Si4SnGe3 (#215)
functional: GFN1-xTB (tight binding)
unit cell volume: 191.8 Å³
number of formula units Z: 1

MgNi2Cl6 (#12)
functional: rVV10
unit cell volume: 374.7 Å³
number of formula units Z: 2

monoclinic Ni3Se4
functional: DFT (r2SCAN)
unit cell volume: 232.7 Å³
number of atoms in the cell: 14
volume per atom: 16.62 Å³

Ba4Pd2TeS (Imma)
functional: PET-OMAD-S+D3(BJ) (machine-learned potential)
unit cell volume: 1082 Å³
number of formula units Z: 4

ScHf3N2S2 (#156)
functional: r2SCAN+SOC
unit cell volume: 114.4 Å³
number of formula units Z: 1

Na3Dy4CuPd24O32 (Imm2)
functional: DFT (r2SCAN)
unit cell volume (128 atoms): 1524 Å³
volume per atom: 11.91 Å³

HfFe2Al (#71)
functional: DFT (r2SCAN)
remark: doubtful: the cells may be in different spin or electronic states, so their differences needn't come from the stated change
unit cell volume: 107.0 Å³
number of atoms in the cell: 8

SrMg2Cu (#63)
functional: PET-OMat-S (machine-learned potential)
unit cell volume: 406.6 Å³
number of formula units Z: 4

La8Bi2Sb3AsTe2 (#2)
functional: PET-OMat-S (machine-learned potential)
unit cell volume: 553.9 Å³
number of formula units Z: 1

Pb4Si7C (#6)
functional: PET-OMAD-S (machine-learned potential)
unit cell volume: 271.0 Å³
number of formula units Z: 1
volume per atom: 22.58 Å³

Rb3SeS2 (#55)
functional: r2SCAN+rVV10
unit cell volume: 715.2 Å³
number of atoms in the cell: 24
volume per atom: 29.80 Å³

SrAuAs (#194)
functional: DFT-PBEsol
unit cell volume: 144.3 Å³
number of formula units Z: 2